Computed values

At the r²SCAN+U level, Cs6Cr2O7 (space group P2_1/c, monoclinic) shows an elastic modulus c44 of 17.1 GPa, an elastic modulus c55 of 11.7 GPa, an elastic modulus c66 of 14.7 GPa, an elastic modulus c15 of 3.7 GPa, an elastic modulus c25 of 0.0 GPa and an elastic modulus c35 of -1.6 GPa.